Calculated properties

* Y2PtAl8 (P4/mmm): r2SCAN E_hull 42 meV per atom, E_coh 4.47 eV/atom, density of states at the Fermi level 0.27 per eV per atom, γ_band 7.0 mJ/(mol K²), ρ_calc 4.78 g cm⁻³, heat of formation with spin-orbit effects included -0.592 eV/atom
* HfRh4Zn2Si (P4/mmm): PBEsol+DMFT electronic specific-heat coefficient γ 3.912 mJ/(mol K²)
* Ca2CoNi2 (Immm): r2SCAN E_hull 71 meV per atom, E_coh 3.66 eV/atom, density of states at the Fermi level 0.60 per eV per atom, γ_band 7.10 mJ/(mol K²), ρ_calc 4.65 g cm⁻³
* Pd2InS3 (P-3m1): r2SCAN E_hull 125 meV per atom, E_coh 3.70 eV/atom, density of states at the Fermi level 0.39 per eV per atom, γ_band 5.52 mJ/(mol K²), ρ_calc 6.16 g cm⁻³
* chromium monogermanide (CrGe) (P213): r2SCAN S_vib(50 K) 4.8 J/(mol K), S_vib(100 K) 19.6 J/(mol K), S_vib(200 K) 45.6 J/(mol K), S_vib(298 K) 63.6 J/(mol K), S_vib(600 K) 97.4 J/(mol K), S_vib(1000 K) 122.6 J/(mol K)
* NpFe2Si2 (I4/mmm): r2SCAN E_hull 0.0 meV per atom, E_coh 5.05 eV/atom, density of states at the Fermi level 0.44 per eV per atom, γ_band 5.25 mJ/(mol K²), ρ_calc 8.56 g cm⁻³, heat of formation with spin-orbit effects included -0.434 eV/atom
* Rb4InNp3S8 (R-3m): r²SCAN+rVV10 E_hull 40 meV per atom, E_coh 4.53 eV/atom, density of states at the Fermi level 0.16 per eV per atom, γ_band 6.1 mJ/(mol K²), ρ_calc 5.29 g cm⁻³, heat of formation with spin-orbit effects included -1.658 eV/atom
* VRuCoGa (P4mm): PBEsol+DMFT electronic specific-heat coefficient γ 16.236 mJ/(mol K²)